Q: What does r2SCAN give for PaMnFeP2 (I-4m2)?
A: The colour parameter L* is 79, the a* value is 0.00, the colour coordinate b* is 0.00 and the C*_ab is 0.00.